Calculated properties

## Pr₃SiN₃Se₂ (space group R-3, no. 148)
DFT-r2SCAN results
electron DOS effective mass: 3.4 m_e
effective density of states in the conduction band at 300 K: 1.6e+20 cm^-3
energy difference between the first and second conduction bands: 0.08 eV
hole effective mass: 9.5 m_e
effective hole mass for density of states calculations: 12 m_e
effective DOS N_v (T = 300 K): 1e+21 cm^-3

## C₂H₁₄CuF₈N₂O₄V₂ (space group P-1, no. 2)
r2SCAN+U+rVV10 results
electron DOS effective mass: 9.8 m_e
effective density of states in the conduction band at 300 K: 7.7e+20 cm^-3
CB1–CB2 separation within the CBM spin channel: 1.47 eV
absolute energy difference between the majority- and minority-spin conduction band edges: 2.31 eV
hole effective mass: 14 m_e
effective hole mass for density of states calculations: 11 m_e